We ran DFT-HSE06 on InMg$_2$PN$_4$ (#31) and found that its net magnetisation per formula unit is 0.00 μ_B.
When Cd2CoGe2O7 (P-421m) is calculated with DFT-r2SCAN, the total magnetic moment is 0.00 μB/formula unit.
We ran vdW-DF2 on GaZnCo$_2$Pt$_2$Hf$_2$ (#115) (remark: another spin order may be lower) and found that its magnetic moment is 2.28 μB per formula unit.
When Nb$_3$CAs$_2$ (#194) is calculated with DFT-PBE, the net moment per formula unit is 0.00 μB.
We ran v2-sregTM on Cr$_7$Se$_8$ (#12) and found that its total spin moment is 22.81 μB/formula unit.
We ran rSCAN on CrPbF$_6$ (#166) (remark: another spin order may be lower) and found that its total spin moment is 2.0 μB per formula unit.
When Bi$_4$Te$_5$S (#8) is calculated with r2SCAN+D4, the magnetic moment per formula unit is 0.00 μB.
When In$_2$Mn$_6$N (#123) is calculated with DFT-PBEsol (remark: another spin order may be lower), the magnetic moment is 10.98 μB/formula unit.
We ran DFT-r2SCAN on Al$_5$AuRb$_2$Sb$_6$ (#115) and found that its net moment is 0.00 μB/formula unit.
We ran DFT-HSE06 on TaNbO4 (P21/c) and found that its total magnetic moment per formula unit is 0.00 μB.
When Al$_4$NiCr$_3$ (#123) is calculated with DFT-PBEsol (remark: another spin order may be lower), the magnetic moment per formula unit is 7.51 μB.
When VHfS$_4$ (#10) is calculated with HISS, the net magnetic moment is 1.00 μB/formula unit.